[r2SCAN] Li3Mg2RuO6 (space group C2/m): electron mass (at 3° from a) = 2.2 m_e, electron mass (along b) = 17 m_e, electron mass (at 3° from the normal to the ab plane) = 24 m_e
[r²SCAN+U] Ba2Fe(BO3)2 (space group P-1): electron mass (along [110]) = 12 m_e
[r²SCAN+rVV10] Ba2CeAg2S5 (space group C2/m): electron mass (along b) = 5.9 m_e
[r²SCAN+rVV10] TlBa2LaSe4 (space group P2/m): electron mass (along b) = 0.36 m_e, electron mass (along [101]) = 0.37 m_e, electron mass (along [10−1]) = 4.3 m_e
[r²SCAN+rVV10] NaLiHgTe2 (space group C2/m): electron mass (along b) = 0.18 m_e, electron mass (at 13° from c) = 0.20 m_e, electron mass (at 13° from the normal to the bc plane) = 0.50 m_e
[r2SCAN] CsKZnSn (space group P2_1/m): electron mass (along b) = 0.55 m_e, electron mass (along a) = 0.86 m_e, electron mass (normal to the ab plane) = 6.5 m_e
[r²SCAN+rVV10] C8H6N3NaO2 (space group C2/c): electron mass (at 2° from a) = 3.2 m_e, electron mass (along b) = 5.6 m_e, electron mass (at 2° from the normal to the ab plane) = 11 m_e
[r2SCAN] K4U3TiN8 (space group C2): electron mass (along b) = 12 m_e, electron mass (at 10° from a) = 34 m_e